With r2SCAN+rVV10, we obtain for As2HfRb2 [Ibam, no. 72] a unit cell volume (20 atoms) of 712.4 Å³ and a volume per atom of 35.62 Å³.
Calculations on CuSiZr [P-6m2, no. 187] with SCAN yield a unit cell volume of 47.50 Å³ and a number of formula units Z of 1.
Calculations on Ru3Si2W [P4/mmm, no. 123] with PET-OMat-S (machine-learned potential) yield a volume of the unit cell (Z = 1) of 80.19 Å³.
With PET-OMAD-S (machine-learned potential), we obtain for Ir2Rh [P-3m1] a unit-cell volume (Z = 1) of 41.58 Å³.
With PET-OMat-S (machine-learned potential), we obtain for HfO8V3 [Cmmm, no. 65] a unit-cell volume (Z = 2) of 261.5 Å³.
Calculations on titanium tin carbide MAX phase with r2SCAN+rVV10 yield a unit cell volume of 118.1 Å³ and a number of formula units Z of 2.
With DFT-PBEsol, we obtain for AlIn4P5 [I-4m2, no. 119] a unit cell volume (20 atoms) of 486.1 Å³.
Calculations on Ag3CoF6 [C2/m] with r2SCAN+U yield a cell volume V of 268.6 Å³ and a number of atoms in the cell of 20.
Calculations on Cl2Li4O [I4/mmm, no. 139] with r2SCAN-L yield a unit cell volume (14 atoms) of 179.2 Å³.
Calculations on tetragonal zircon BiVO4 [I41/amd] with LDA+U yield a unit-cell volume of 341.3 Å³, a number of formula units Z of 4 and a volume per atom of 14.22 Å³.
With optPBE-vdW, we obtain for C5HfSi2W2 [R3m, no. 160] a volume of the unit cell (hexagonal axes, Z = 3) of 381.9 Å³.
Calculations on STe3W2 [Cm, no. 8] with r2SCAN+rVV10 yield a cell volume V of 281.9 Å³ and a number of formula units Z of 2.